Computed values

orthorhombic CsMg2P3O10 (space group Pbcn) / r²SCAN+U, scaled to measurement / Mn²⁺ luminescence energy from r2SCAN+U 1.86 eV
orthorhombic MgZnSiO4 (space group Pnma), ion: Mn2+, site: Zn / r²SCAN+U, scaled to measurement / Mn²⁺ luminescence energy from r2SCAN+U 1.73 eV